Simulation summary

When CoCr4VS8 in P2/m is calculated with r²SCAN, the net moment is 0.00 μB/formula unit.

When MnPd$_{2}$Zn in I4/mmm is calculated with r²SCAN, the net magnetic moment is 0.00 μB per formula unit.

When LaSc2Mg3 in P4/mmm is calculated with r²SCAN, the magnetic moment is 0.00 μB/formula unit.

We ran WC on FeNiPt in P3m1 (remark: another spin order may be lower) and found that its net moment per formula unit is 3.73 μB.

When MgMn$_{5}$O$_{8}$ in I$\bar{4}$m2 is calculated with r2SCAN+U (remark: the magnetic order is undecided), the total magnetic moment is 5.00 μB per formula unit.

We ran r2SCAN+U on MoPO4 in P4122 and found that its total magnetic moment is 0.00 μB per formula unit.

We ran r²SCAN on SrIrZnGa2 in P4/mmm and found that its magnetic moment is 0.38 μB per formula unit.

When HgMg$_{2}$Se$_{5}$Zn$_{2}$ in Cmc2$_{1}$ is calculated with r2SCAN+rVV10, the total magnetic moment per formula unit is 0.00 μB.

When cubic Laves phase YCo2 in Fd-3m is calculated with r²SCAN, the magnetic moment is 2.00 μB/formula unit.

We ran r²SCAN on CoFe$_{2}$Tc in Fm$\bar{3}$m (remark: the magnetic order is undecided) and found that its magnetic moment per formula unit is 0.00 μB.

When MnPbSc in P6$_{3}$/mmc is calculated with PBEsol+SOC (remark: another spin order may be lower), the net magnetic moment is 2.60 μB/formula unit.

When BaFeMnP$_{2}$ in I$\bar{4}$m2 is calculated with r²SCAN, the total magnetic moment is 3.91 μB per formula unit.